[r²SCAN+rVV10] bcc Cr(100)/cubic Dy2O3(110) stack: d_min (film–substrate) = 2.01 Å, interfacial dipole shift = 2.47 eV
[r²SCAN+rVV10] P63/mmc Hf(10-10) on Fd-3m C(100): d_min (film–substrate) = 2.30 Å, interfacial dipole shift = -0.823 eV
[r²SCAN+rVV10] P6/mmm ThIr5(10-10) on I-42d MgGeP2(101): d_min (film–substrate) = 2.29 Å, interfacial dipole shift = -0.675 eV
[r²SCAN+rVV10] cubic TiN(100)/cubic C(111) stack: d_min (film–substrate) = 2.23 Å
[r²SCAN+rVV10] P21/c Pd7Se2(001) on Fd-3m Ge(110): d_min (film–substrate) = 2.38 Å, interfacial dipole shift = 0.15 eV
[r²SCAN+rVV10] fcc Pt(100)/rock-salt MgO(100) stack, coincidence cell 2: d_min (film–substrate) = 2.21 Å, interfacial dipole shift = 2.00 eV
[r²SCAN+rVV10] hexagonal WC(10-10)/trigonal La2O2Se(01-11) stack: d_min (film–substrate) = 1.45 Å, interfacial dipole shift = 1.97 eV
[r²SCAN+rVV10] hexagonal ZrNi3(10-11)/fergusonite GdNbO4(110) stack: d_min (film–substrate) = 1.93 Å, interfacial dipole shift = 2.19 eV
[r²SCAN+rVV10] hexagonal Pt2B(0001)/zinc-blende AlSb(111)A stack, coincidence cell 2: d_min (film–substrate) = 2.53 Å, interfacial dipole shift = 1.76 eV
[r²SCAN+rVV10] fcc Rh(111)/monoclinic Lu2SiO5(11-1) stack: d_min (film–substrate) = 2.05 Å, interfacial dipole shift = 1.72 eV
[r²SCAN+rVV10] P42/n Zr3Si(110) on R-3c LaAlO3(10-14): d_min (film–substrate) = 2.08 Å, interfacial dipole shift = 0.59 eV
[r²SCAN+rVV10] C15 YRh2(110)/orthorhombic antiperovskite Sr3SiO(100) stack: d_min (film–substrate) = 2.40 Å, interfacial dipole shift = 2.19 eV
[r²SCAN+rVV10] cubic CuI(100)/tetragonal MgSiAs2(001) stack, coincidence cell 2: closest approach of atoms across the junction = 2.30 Å
[r²SCAN+rVV10] SiO2(101) [I-42d]/rhombohedral NaNO3(0001) stack: d_min (film–substrate) = 1.70 Å
[r²SCAN+rVV10] orthorhombic ScSi(010)/tetragonal CuAlSe2(110) stack: d_min (film–substrate) = 2.24 Å, interfacial dipole shift = -2.10 eV
[r²SCAN+rVV10] orthorhombic Pd3B(010)/orthorhombic Sr2Sn(100) stack: d_min (film–substrate) = 2.78 Å, interfacial dipole shift = 2.23 eV
[r²SCAN+rVV10] Pnma SrRuO3(100) on P-43m Cu3TaSe4(110): d_min (film–substrate) = 1.90 Å, interfacial dipole shift = -1.70 eV
[r²SCAN+rVV10] bcc Cr(100)/cubic ZnSe2(100) stack: d_min (film–substrate) = 2.37 Å, interfacial dipole shift = -0.71 eV
[r²SCAN+rVV10] hexagonal C(0001)/tetragonal CaMoO4(001) stack: d_min (film–substrate) = 2.98 Å, interfacial dipole shift = -0.14 eV
[r²SCAN+rVV10] Pbcn W2C(101) on R-3m RbErO2(0001): d_min (film–substrate) = 3.44 Å, interfacial dipole shift = 3.17 eV
[r²SCAN+rVV10] pyrochlore Ca2Ta2O7(100)/SiO2(001) [P41212] stack: d_min (film–substrate) = 1.60 Å, interfacial dipole shift = -2.55 eV
[r²SCAN+rVV10] SiO2(001) [I-42d]/cubic KCl(100) stack: d_min (film–substrate) = 2.08 Å
[r²SCAN+rVV10] hexagonal Ta4AlC3(0001)/tetragonal HgCdTe2(001) [zincblende (100)] stack: d_min (film–substrate) = 2.71 Å, interfacial dipole shift = 0.66 eV
[r²SCAN+rVV10] hexagonal MoTe2(0001)/cubic C(100) stack: d_min (film–substrate) = 2.33 Å